DFT results

According to r²SCAN, Ta4Ir5Sb5 (I-4) has a F_vib including zero-point energy at 50 K of 28 meV/atom, a F_vib including zero-point energy at 100 K of 24 meV/atom, a F_vib including zero-point energy at 200 K of 4 meV/atom, a F_vib including zero-point energy at 298 K of -27 meV/atom, a F_vib including zero-point energy at 600 K of -165 meV/atom and a F_vib including zero-point energy at 1000 K of -408 meV/atom.
According to r²SCAN, BiB2O4(OH) (P31, no. 144) has a F_vib including zero-point energy at 50 K of 127 meV/atom, a F_vib including zero-point energy at 100 K of 126 meV/atom, a F_vib including zero-point energy at 200 K of 119 meV/atom, a F_vib including zero-point energy at 298 K of 107 meV/atom, a F_vib including zero-point energy at 600 K of 44 meV/atom and a F_vib including zero-point energy at 1000 K of -87 meV/atom.
At the r²SCAN level, 3R-CuRhO2 shows a F_vib including zero-point energy at 50 K of 69 meV/atom, a F_vib including zero-point energy at 100 K of 67 meV/atom, a F_vib including zero-point energy at 200 K of 57 meV/atom, a F_vib including zero-point energy at 298 K of 40 meV/atom, a F_vib including zero-point energy at 600 K of -46 meV/atom and a F_vib including zero-point energy at 1000 K of -216 meV/atom.
At the r2SCAN+U level, Mn2ScInO6 (R3, no. 146) shows a F_vib including zero-point energy at 50 K of 65 meV/atom, a F_vib including zero-point energy at 100 K of 64 meV/atom, a F_vib including zero-point energy at 200 K of 56 meV/atom, a F_vib including zero-point energy at 298 K of 41 meV/atom, a F_vib including zero-point energy at 600 K of -41 meV/atom and a F_vib including zero-point energy at 1000 K of -206 meV/atom.